Computed values

Compound & Symmetry & Case & Theory & Result \\
\hline
Ba2Cd2Cu2S5 & #12 & uniaxially strained by +1% along [001] & r2SCAN+rVV10 & E(ε) − E(0) 0.468 meV per atom; applied uniaxial stress (σ > 0 for tension) 0.648 GPa \\
CaSn4Se5 & R-3m & +3.6% shear strain between [0001] and [11-20] & r²SCAN & E(ε) − E(0) 5.062 meV per atom; shear stress τ 1.641 GPa \\
Co3NiSi8 & #65 & under biaxial strain of -0.8% in the (001) plane & PET-OMAD-S (machine-learned potential) & E(ε) − E(0) 1.575 meV per atom; ⟨σ∥⟩ (tension positive) -2.618 GPa \\
AsGaIn5Sb5 & #156 & under biaxial strain of +1.5% in the (0001) plane & PET-OMAD-S+D3(BJ) (machine-learned potential) & E(ε) − E(0) 4.109 meV per atom; ⟨σ∥⟩ (tension positive) 1.391 GPa \\
AgBaBi & #194 & under biaxial strain of +3% in the (11-20) plane & GGA-PBEsol & E(ε) − E(0) 11.78 meV per atom; ⟨σ∥⟩ (tension positive) 1.946 GPa \\
Ge4Ir & #152 & under biaxial strain of -3% in the (0001) plane & PET-OMat-S (machine-learned potential) & E(ε) − E(0) 23.52 meV per atom; ⟨σ∥⟩ (tension positive) -7.212 GPa \\
Pt4Cu3Al & I4/mmm & -2% biaxial strain in the (001) plane & MACE-MPA-0 (machine-learned potential) & E(ε) − E(0) 5.524 meV per atom; ⟨σ∥⟩ (tension positive) -3.355 GPa \\
Pb4S2Se3Sn & #166 & +2% (0001) biaxial strain, out-of-plane dimension fixed & r²SCAN & E(ε) − E(0) 7.872 meV per atom; ⟨σ∥⟩ (tension positive) 2.228 GPa \\
GeO2 & C2/m & +1% uniaxial strain along [001] & r²SCAN & E(ε) − E(0) 0.148 meV per atom; applied uniaxial stress (σ > 0 for tension) 0.231 GPa \\
AlIrTiZn & #216 & uniaxially strained by -2% along [111] & PET-OMat-S (machine-learned potential) & E(ε) − E(0) 5.131 meV per atom; applied uniaxial stress (σ > 0 for tension) -5.776 GPa \\
Ca3Zn2Ga & P-3m1 & +0.5% biaxial strain in the (10-10) plane & MACE-MPA-0 (machine-learned potential) & E(ε) − E(0) 0.276 meV per atom; ⟨σ∥⟩ (tension positive) 0.352 GPa \\
CKN5O2 & #9 & -1.5% (001) biaxial strain, out-of-plane dimension fixed & PET-MAD-S 1.6 (machine-learned potential) & E(ε) − E(0) 0.744 meV per atom; ⟨σ∥⟩ (tension positive) -0.605 GPa \\
FRb3Te & #221 & under biaxial strain of +2% in the (001) plane & r²SCAN & E(ε) − E(0) 3.700 meV per atom; ⟨σ∥⟩ (tension positive) 0.841 GPa \\
CsRbK2Cd4As4 & C2/m & +2.4% uniaxial strain along [001] & BEEF-vdW & E(ε) − E(0) 2.422 meV per atom; applied uniaxial stress (σ > 0 for tension) 1.119 GPa \\
SnMgSe2 & P63mc & +0.8% uniaxial strain along [1-100] & rVV10 & E(ε) − E(0) 0.182 meV per atom; applied uniaxial stress (σ > 0 for tension) 0.239 GPa \\
AuLaSSrTe2 & #63 & +1.6% (001) biaxial strain, out-of-plane dimension fixed & PET-OMat-S (machine-learned potential) & E(ε) − E(0) 4.397 meV per atom; ⟨σ∥⟩ (tension positive) 1.430 GPa \\